| Formula | Symmetry | Functional | Result |
|---|---|---|---|
| LaIrBeH2 | P6_3/mmc, No. 194 | r²SCAN | volume of the conventional unit cell 132.5 Å³; number of atoms in the cell 10 |
| Ge2Si3 | C2/m, No. 12 | r²SCAN | volume of the conventional unit cell 421.5 Å³; number of formula units Z 4 |
| TaPtS2Se2 | Cm, No. 8 | BEEF-vdW | volume of the conventional unit cell 276.4 Å³; number of formula units Z 2; volume per atom 23.04 Å³ |
| YMgZn11 | C2/m | r²SCAN | volume of the conventional unit cell (Z = 2) 406.9 Å³ |